Hg4 Mg1 Se5 (No. 82) by MACE-MPA-0 (machine-learned potential) => volume of the conventional unit cell 605.0 Å³, number of atoms in the cell 20
Ag3 Au9 Mg2 Pd2 (No. 5) by EAM (force field) => volume of the conventional unit cell 543.9 Å³, number of formula units Z 2